First-principles data

With DFT (r2SCAN), we obtain for K<sub>3</sub>Sr<sub>5</sub>Ge<sub>4</sub>Ta<sub>4</sub>O<sub>24</sub> (space group R-3m, rhombohedral) a cell volume per atom of 12.3 Å^3/atom.

With DFT (LDA), we obtain for a neutral germanium-site vacancy (V<sub>Ge</sub>) (site 3 of 7) in Ge<sub>7</sub>Si<sub>3</sub>C<sub>4</sub> (space group Cm, monoclinic) (42-atom cell) a mean density of states in a window of roughly ±0.4 eV centred on E<sub>F</sub> of 0.221 states/eV per atom.

Calculations on MgNiTe<sub>2</sub>O<sub>6</sub> (space group C2/c, monoclinic) with r2SCAN+U yield a ΔE<sub>hull</sub> of 138 meV per atom, a ρ of 5.80 g/cc and a formation enthalpy with spin-orbit coupling of -1.472 eV per atom.

With r2SCAN with HSE06 band edges, we obtain for gold substituting for zinc (Au<sub>Zn</sub>) in GaInZnO<sub>4</sub> (space group R3m, rhombohedral) a zero-phonon line for hole capture in charge state 0 of 2.04 eV, a structural relaxation energy after a defect of charge 0 captures a hole of 0.90 eV, a mean phonon energy ħω for hole capture at q = 0 of 51 meV, a classical barrier ΔE<sub>b</sub> for non-radiative hole capture in the 0 charge state of 0.36 eV, a peak photon energy emitted if hole capture by the 0 charge state is radiative of 1.14 eV and a full width at half maximum of the emission band at 300 K for hole capture at charge 0 of 0.58 eV.